r²SCAN+rVV10 gives zinc-blende cadmium(II) sulfide a bulk modulus of 63 GPa. In the lab, CdS (wurtzite, P63mc) shows a bulk modulus of 62 GPa (298 K).
mBEEF predicts that the (10-10) surface of MgLaPd (P-62m) (19.8 Å film) has a density of states within about 0.2 eV of the Fermi level of 0.816 states/eV per atom.
r²SCAN+rVV10 gives CrPSe2S2 (C2/m) a formation energy of -0.51 eV per atom.
r²SCAN+rVV10 shifted to the HSE06 gap predicts that monoclinic C18H6Br2N2O2 (#14) has a refractive index at long wavelengths of 2.09, an electronic permittivity of 4.37, a refractive index at 589 nm of 2.27, a birefringence at long wavelengths of 0.470, a birefringence at 589 nm of 0.611 and an onset of direct absorption at 1 per μm of 1.93 eV.
r²SCAN with HSE06 band edges gives a Mg atom occupying an Y lattice site in orthorhombic CaY2S4 (#62) (4c site (0.39, 0.25, 0.92)) (remark: further charges may be stable) a zero phonon line (electron capture at charge 0) of 2.14 eV, a relaxation energy (electron capture at charge 0) of 0.82 eV, a mean phonon energy (electron capture at charge 0) of 27 meV, a lower bound on the Huang Rhys factor (electron capture at charge 0) of 29.9, a classical barrier to nonradiative capture (electron capture at charge 0) of 0.53 eV and an emission peak if radiative (electron capture at charge 0) of 1.31 eV.
DFT-r2SCAN gives tetragonal Nb3Sn2 (#127) a lattice constant a of 7.315 Å, a lattice constant c of 3.704 Å, a density of 8.649 g/cm³ and a mean distance to the nearest neighbour of 2.776 Å.
DFT-r2SCAN predicts that orthorhombic La3Ge3Si (#44) has an interband ε2 (3 eV) of 17 and an interband ε2 (5 eV) of 8.6.
DFT-r2SCAN predicts that Y2Ni2Ir (C2/c) has an electrons per atom (filled shells, Y 4d) of 2.1, a band centre from the Fermi level (filled shells, Y 4d) of -2.52 eV, an electrons per atom (filled shells, Ni 3d) of 8.9, a band centre from the Fermi level (filled shells, Ni 3d) of -1.93 eV, an electrons per atom (filled shells, Ir 5d) of 8.1 and a band centre from the Fermi level (filled shells, Ir 5d) of -2.81 eV.
DFT-r2SCAN predicts that trigonal Mg5ZnSe5Te (#143) has a hole mass (harmonic mean over directions) of 0.575 m_e.
r²SCAN+SOC gives dipotassium rhodizonate (KC3O3) (remark: The undoped crystal's own electrons and holes change the coefficient by 10 μV/K or more up to 10¹⁸ per cm³ at 900 K, and the second set's often at heavier doping and lower temperature too. Those values hang on the gap, and on giving electrons and holes the same relaxation time. r2SCAN usually makes a gap too narrow. HSE06 gives these bands a gap of 1.79 eV; The holes are so heavy that they may hop rather than move in bands, which the calculation assumes) a undoped conductivity over relaxation time (900 K) of 0.0019 ×10¹⁸ per Ω m s.
rev-vdW-DF2 predicts that monoclinic MnS6F2 (#12) (biaxial ε∥ = -2.4%, (010) plane) has a computed band gap of 0.81 eV.
rVV10 gives C6H10O6 (C2) (remark: doubtful) a hole mass (harmonic mean over directions) of 3.182 m_e.
DFT-r2SCAN gives monoclinic K2RuCl2F4 (#12) a magnetic moment of 0.00 μB per atom.
r²SCAN+rVV10 gives a neutral Se interstitial in triclinic In5Ga3Se7S (#1) (32 atoms/cell) a computed widest gap near the Fermi level of 0.871 eV and a computed gap between filled and empty levels of 0.871 eV.
r²SCAN+SOC predicts that holes in the valence band of monoclinic Cd4SiS6 (#9) has a Seebeck coefficient at 600 K (doping 1e+18 per cm³) of 710 μV/K, a Seebeck coefficient at 600 K (doping 1e+19 per cm³) of 512 μV/K, a Seebeck coefficient at 600 K (doping 1e+20 per cm³) of 317 μV/K and a Seebeck coefficient at 600 K (doping 1e+21 per cm³) of 145 μV/K.
DFT-HSE06 predicts that orthorhombic Ga3AlAs2Sb2 (#25) (at the lattice parameters of Ga3AlP2Sb2) (remark: without LO-TO splitting) has a highest zone-center phonon of 380 cm⁻¹.